DFT results

When BeAl2SiN4 (I-4) (temperature: 300, grain: 20) is calculated with Boltzmann equation in r2SCAN, the BTE-calculated mean phonon thermal conductivity κph at 300 K using the r²SCAN functional is 131.27 W m-1 K-1, the 300 K lattice thermal conductivity (LTC) in the lowest-κ direction from r2SCAN Boltzmann transport calculations is 123.32 W m-1 K-1, the r2SCAN Boltzmann-transport lattice thermal conductivity anisotropy (highest/lowest direction) at 300 K is 1.10, the mean phonon Γ/ω at 300 K (r2SCAN BTE) is 0.20 %, the coherence fraction κC/(κP + κC) at 300 K from r2SCAN BTE calculations is 0.00 % and the r2SCAN orientationally averaged lattice thermal conductivity κ_lat for 20 nm grains at 300 K is 20.4 W m-1 K-1.
We ran r2SCAN+rVV10 shifted to the HSE06 gap on NpTlS2F (No. 11) and found that its refractive index at 589 nm for light polarized along a is 2.27, its n(589 nm, E ⊥ ab) is 2.74 and its refractive index along the b axis at 589 nm is 2.85.
We ran PBEsol on GdNbO4 (C2/c) and found that its frequency ω of the strongest infrared-active mode is 558 cm-1, its highest infrared intensity among the vibrational modes is 1641 km/mol, its total infrared absorption intensity is 6933 km/mol and its highest polar LO phonon frequency is 818 cm-1.
When CaFeOSe (Pnma) is calculated with r²SCAN, the principal EFG component Vzz at the Ca site is -3.07 ×10²¹ V/m², the Ca quadrupolar asymmetry parameter ηQ is 0.42, the Ca NQCC (absolute value) is 3.03 MHz, the maximum calcium nuclear quadrupole resonance (NQR) frequency is 0.638 MHz, the principal EFG component Vzz at the Fe site is 5.59 ×10²¹ V/m² and the Fe quadrupolar asymmetry parameter ηQ is 0.06.
We ran r²SCAN on ZnAg5Sb (No. 123) and found that its calculated energy band gap is 0.0 eV.
When ZnNiTi4 (No. 123) is calculated with r²SCAN, the reflectance at a wavelength of 450 nm is 48 %, the reflectance at a wavelength of 550 nm is 59 %, the reflectance at a wavelength of 633 nm is 58 % and the reflectance at a wavelength of 650 nm is 58 %.
We ran HSE06 on PbBaF6 (No. 148) and found that its calculated energy band gap is 5.4 eV.
We ran r2SCAN+rVV10 with HSE06 band edges on the V_{I} defect in PbIBr (No. 62) (remark: further charges may be stable) and found that its emission bandwidth at 300 K for hole capture by a center of charge 0 is 0.57 eV.
When UKBS4 (No. 11) is calculated with r²SCAN, the saturation magnetisation μ_0M_s is 0.15 T.
We ran vdW-DF-cx on Ni5Pt2Fe2 (No. 12) and found that its total magnetic moment per atom is 1.1 μB/atom.
We ran r²SCAN on ZnSc6Sb2 (No. 189) and found that its average Bader charge of Sc is 1.23 e, its average Bader charge of Zn is -2.83 e and its average Bader charge of Sb is -2.29 e.
When Zr4BN3 (No. 221) is calculated with r²SCAN, the C11 is 478 GPa, the C12 is 113 GPa and the C44 is 146 GPa.